At the r²SCAN level, KSrAsO4·8H2O (I41md) shows a vibrational entropy (50 K) of 37 J/(mol K), a vibrational entropy (100 K) of 124 J/(mol K), a vibrational entropy (200 K) of 298 J/(mol K), a vibrational entropy (298 K) of 440 J/(mol K), a vibrational entropy (600 K) of 769 J/(mol K) and a vibrational entropy (1000 K) of 1060 J/(mol K).

According to a learned potential, harmonic, on a structure that the potential relaxed and DFT didn't, H2KS3 (#1) has a ratio of the lowest phonon gap's upper edge to its lower (1 if there is no gap) by a learned potential of 1.05, a zero-point energy by a learned potential of 96.3 meV per atom and a vibrational entropy at 298 K by a learned potential of 177.6 J/(mol K).